Crystal & Symmetry & Case & Functional & Result \\
\hline
Mn(SO$_{4}$)(OH)·2H$_{2}$O & P2$_{1}$/c, no. 14 & - & r²SCAN+U+rVV10 shifted to the HSE06 gap & static refractive index n(0) 1.71; high-frequency dielectric constant 2.91; optical constant n at 589 nm 1.76; optical anisotropy Δn in the long-wavelength limit 0.155; Δn(589 nm) 0.237; direct optical absorption onset E$_{onset}$ at 1 μm⁻¹ 2.68 eV \\
MnP$_{4}$O$_{12}$ & Pbcn, no. 60 & - & r²SCAN+U & Mn 3d PDOS per atom integrated over occupied states 4.7; occupied Mn 3d band center relative to the valence band maximum -4.50 eV; P 3p PDOS per atom integrated over occupied states 1.1; occupied P 3p band center relative to the valence band maximum -5.92 eV; O 2p PDOS per atom integrated over occupied states 5.0; occupied O 2p band center relative to the valence band maximum -3.26 eV \\
TlCeW$_{2}$O$_{8}$ (thallium cerium tungsten oxide) & C2/c, no. 15 & - & r²SCAN+U & Ce-projected spin moment magnitude from a calculation with spin-orbit coupling 0.93 Bohr magnetons \\
Zr$_{4}$C$_{2}$SbSe & P$\bar{6}$m2, no. 187 & - & DFT (r2SCAN) & unscreened free-carrier plasma energy ħω_p 3.82 eV; lowest unscreened intraband plasma energy over electric-field directions 2.29 eV; lowest-energy plasmon 18.98 eV; plasmonic quality factor −ε$_{1}$/ε$_{2}$ at 633 nm 0.04; solar absorptance of an opaque sample 46 %; visible transmittance T$_{vis}$ at a film thickness of 10 nm 33 % \\
Hf4ZrN6 & Cmcm & - & DFT (r2SCAN) & 450 nm reflectance 19 %; 550 nm reflectance 16 %; 633 nm reflectance 27 %; 650 nm reflectance 32 % \\
stannite copper zinc germanium selenide & I$\bar{4}$2m, no. 121 & - & optB88-vdW & E$_{form}$ -0.35 eV atom⁻¹ \\
BaGaF$_{5}$ (barium gallium fluoride) & P2$_{1}$2$_{1}$2$_{1}$, no. 19 & - & DFT (r2SCAN) & highest lattice vibrational frequency 595 cm^-1; highest long-wavelength LO phonon frequency ω$_{LO}$ 595 cm^-1; DOS-weighted average phonon frequency ω$_{av}$ 261 cm^-1; Θ$_{D}$ from the first moment of the phonon DOS 500 K; maximum phonon gap 29 cm^-1; vibrational energy at 0 K 48.5 meV/atom \\
molybdenite (molybdenum disulfide) & P6$_{3}$/mmc, no. 194 & tungsten-on-molybdenum substitution next to a fluorine-on-sulfur substitution & hybrid DFT (HSE06) & total magnetisation (charge state +1) 0 Bohr magnetons; total magnetisation (charge state 0) 1 Bohr magnetons; total magnetisation (charge state -1) 0 Bohr magnetons \\
Cs$_{5}$I$_{4}$Cl & Immm, no. 71 & - & r²SCAN+rVV10 shifted to the HSE06 gap & RI at 589 nm (along a) 1.71; index of refraction for b-polarized light (589 nm) 1.71; n$_{c}$(589 nm) 1.72 \\
O3-NaRhO$_{2}$ & - & hydrogen in an interstitial position, defect formation energy minimized over growth conditions & r²SCAN with HSE06 band edges & formation energy for E$_{F}$ in the middle of the band gap 2.14 eV \\
ScInAlN$_{3}$ (scandium indium aluminum nitride) & P$\bar{3}$m1, no. 164 & - & MS0 & CBM effective mass 0.46 m_0 \\
intermetallic CoNi & P$\bar{6}$m2, no. 187 & - & DFT (r2SCAN) & density ρ 9.22 g cm⁻³; energy relative to the most stable decomposition products 31 meV/atom; E$_{coh}$ 4.68 eV atom⁻¹; total density of states (TDOS) at E$_{F}$ 0.92 per eV per atom \\
intermetallic MgPd$_{6}$In$_{5}$ & Cmmm, no. 65 & - & DFT (r2SCAN) & average volume of magnesium atoms by Bader partitioning 5.7 Å^3; average volume of palladium atoms by Bader partitioning 19.6 Å^3; average volume of indium atoms by Bader partitioning 16.5 Å^3 \\
intermetallic ErPdCu$_{4}$ & F$\bar{4}$3m, no. 216 & - & DFT (r2SCAN) & imaginary part of the dielectric constant due to interband transitions at 0.5 eV 87; imaginary part of the dielectric constant due to interband transitions at 0.75 eV 51; imaginary part of the dielectric constant due to interband transitions at 1 eV 48; imaginary part of the dielectric constant due to interband transitions at 1.25 eV 19; imaginary part of the dielectric constant due to interband transitions at 1.5 eV 14; imaginary part of the dielectric constant due to interband transitions at 2 eV 14 \\
MgP4 & P41212 & - & DFT (r2SCAN) & elastic constant C$_{11}$ 103 GPa; elastic constant C$_{12}$ 43.0 GPa; elastic constant C$_{13}$ 37.4 GPa; elastic constant C$_{33}$ 131 GPa; elastic constant C$_{44}$ 44.8 GPa; elastic constant C$_{66}$ 49.1 GPa \\
intermetallic TiFePtAl & F$\bar{4}$3m, no. 216 & - & DFT (r2SCAN) & B$_{0}$ 179 GPa \\
Sr$_{2}$AuGe (strontium gold germanide) & P2$_{1}$/m, no. 11 & - & DFT (r2SCAN) & imaginary part of the dielectric constant due to interband transitions at 3 eV 8.2; imaginary part of the dielectric constant due to interband transitions at 5 eV 4.7 \\
Pb$_{0.75}$Ir$_{0.25}$O$_{2}$ & P4$_{2}$/mnm, no. 136 & chemically disordered alloy & DFT (r2SCAN) & average first-neighbour Pb–O interatomic distance 2.19 Å; average first-neighbour Ir–O interatomic distance 2.00 Å \\
vanadium tetrafluoride & Cmmm, no. 65 & - & r²SCAN+U+rVV10 & magnetic transition temperature (MFA) 39 K; T$_{CW}$ 39 K; width of the magnon spectrum 43 meV \\
BaRh$_{2}$Ge$_{4}$S$_{6}$ & Pbca, no. 61 & (010) facet, outermost layer half a layer of Ba, subsurface S & DFT (r2SCAN) & specific surface energy 0.71 J m⁻² \\
Ca$_{2}$Al$_{3}$InO$_{8}$ (calcium aluminum indium oxide) & Pm, no. 6 & - & DFT-PBEsol & B$_{0}$ 146 GPa \\
SrCa$_{2}$PuO$_{6}$ (strontium calcium plutonium oxide) & R3, no. 146 & - & hybrid DFT (HSE06) & calculated direct band gap 2.79 eV \\
chalcopyrite ZnSiP2 & I-42d & Al on Si's site, in the growth that favours it most & r²SCAN with HSE06 band edges & formation energy for E$_{F}$ in the middle of the band gap 0.13 eV \\
intermetallic Zr$_{2}$Ni$_{6}$Al$_{5}$ & Pm$\bar{3}$, no. 200 & - & DFT (r2SCAN) & density ρ 6.35 g cm⁻³; energy relative to the most stable decomposition products 34 meV/atom; E$_{coh}$ 5.04 eV atom⁻¹; total density of states (TDOS) at E$_{F}$ 0.46 per eV per atom \\